Calculated properties

Crystal & Symmetry & Functional & Result \\
\hline
Te$_8$Tl$_3$Y$_3$Zr & No. 166 & PET-OMAD-S (machine-learned potential) & volume of the conventional unit cell (hexagonal axes, 45 atoms) 1525 Å³ \\
MoNbW & No. 107 & PET-MAD-S 1.6 (machine-learned potential) & volume of the conventional unit cell (6 atoms) 99.33 Å³ \\
germanium(IV) nitride & No. 14 & r2SCAN meta-GGA & volume of the conventional unit cell (28 atoms) 289.0 Å³ \\
AgAu$_6$Pt & No. 139 & EAM (force field) & volume of the conventional unit cell (Z = 2) 265.7 Å³ \\
BiIn$_3$Se$_2$Te$_4$ & No. 44 & r2SCAN meta-GGA & volume of the conventional unit cell 590.2 Å³; number of atoms in the cell 20; volume per atom 29.51 Å³ \\
LaO$_6$RuSnTi & No. 216 & r2SCAN meta-GGA & volume of the conventional unit cell 486.9 Å³; number of atoms in the cell 40; volume per atom 12.17 Å³ \\
ordered Ge$_{0.5}$Si$_{0.5}$O$_2$ & No. 46 & GGA-PBE & volume of the conventional unit cell (24 atoms) 502.7 Å³ \\
Cu$_2$Pd$_2$Pt & No. 6 & HSE06 hybrid DFT & volume of the conventional unit cell (Z = 2) 139.1 Å³; volume per atom 13.91 Å³ \\